At the spin-polarised G₀W₀@HSE06 level, V4O7F5 (P1) shows a separation between the conduction band edge and the lowest unoccupied d level in G₀W₀ starting from HSE06 of 0.00 eV.